First-principles data

[DD-r²SCANH with spin-orbit coupling] Y2P4O13 (space group C2221): DD-r2SCANH minimum direct gap minus fundamental gap = 0.00 eV
[DD-r²SCANH with spin-orbit coupling] Sr2CuGa2P3 (space group P-6m2): DD-r2SCANH minimum direct gap minus fundamental gap = 0.23 eV
[DD-r²SCANH] LiVO3 (lithium metavanadate) (space group P2_1/c): DD-r2SCANH minimum direct gap minus fundamental gap = 0.01 eV